{"compound": "orthorhombic Ru4Si3 (001) deposited on tetragonal Th2N2Te (102)", "method": "r²SCAN+rVV10", "shortest distance across the interface [Å]": 1.77, "interface dipole potential [eV]": 1.50}
{"compound": "trigonal CaZn2As2 (10-11) deposited on hexagonal ZnO (10-10)", "method": "r²SCAN+rVV10", "work of separation per unit area [J m-2]": 1.13, "shortest distance across the interface [Å]": 2.00, "interface dipole potential [eV]": -0.44}
{"compound": "triclinic Br2 Lu1 Se2", "space_group": "P-1, #2", "method": "r²SCAN+rVV10", "ΔHf [eV per atom]": -1.37}
{"compound": "Ba2MgPd4Sn3", "space_group": "P-4m2", "method": "r²SCAN", "bare conduction-electron plasma energy Ep [eV]": 3.93, "minimum unscreened plasma energy over polarizations [eV]": 3.13, "energy of the lowest-lying plasmon [eV]": 11.03, "LSPR quality factor −ε′/ε″ (λ = 633 nm)": 0.47, "solar absorptance αs (opaque) [%]": 39, "daylight transmittance of a 10 nm film [%]": 42}
{"compound": "LaScCu2O2Te2", "space_group": "P4mm", "system": "on the lattice of LaYCu2O2Te2", "method": "r²SCAN", "calculated min. direct gap [eV]": 0.944}
{"compound": "triclinic As2 Cu1 Mn2 O8", "space_group": "P-1, #2", "method": "HSE06", "max abs(m) in Mn atomic spheres [μB]": 4.16, "max abs(m) in Cu atomic spheres [μB]": 0.74}
{"compound": "wurtzite ZnO", "space_group": "P63mc", "system": "Cu on Zn's site next to Si on Zn's site", "method": "HSE06", "remark": "shallow levels aren't counted", "highest thermodynamically stable charge state [e]": 2, "lowest stable charge state q_min [e]": 1}
{"compound": "orthorhombic Mo-Cu-Ga compound Mo2CuGa5", "space_group": "Cmmm, #65", "method": "r²SCAN", "copper electric field gradient (Vzz) [×10²¹ V/m²]": 0.81, "Cu-site field-gradient asymmetry parameter": 0.11, "modulus of the copper nuclear quadrupole coupling e²Qq/h [MHz]": 4.31, "highest NQR transition frequency for Cu [MHz]": 2.16}
{"compound": "tetragonal ordered TlCd0.5Zn0.5F3", "space_group": "P4/mmm, #123", "system": "external pressure of 8 GPa", "method": "HSE06+BSE", "refractive index n at 589 nm with electron-hole interaction": 1.966}
{"compound": "monoclinic As2 C1 Sc6", "space_group": "P21/c, #14", "method": "r²SCAN", "ΔHf [eV per atom]": -0.94}
{"compound": "trigonal nickel zinc germanide Ni2Zn2Ge", "space_group": "P-3m1, #164", "method": "MACE-MPA-0 (machine-learned potential)", "Voigt–Reuss–Hill shear modulus [GPa]": 51.17, "polycrystalline Young's modulus (Hill) [GPa]": 134.4, "C11 [GPa]": 190.4, "C12 [GPa]": 101.1, "C13 [GPa]": 71.14, "C33 [GPa]": 211.1}
{"compound": "hexagonal erbium manganese telluride Er6MnTe2", "space_group": "P-62m, #189", "method": "r²SCAN+rVV10", "G [GPa]": 36.1, "modulus of elasticity [GPa]": 90.7, "Poisson's ratio": 0.26, "theoretical density [g/cm3]": 9.34, "bulk modulus [GPa]": 61.3, "universal anisotropy index A^U": 0.47}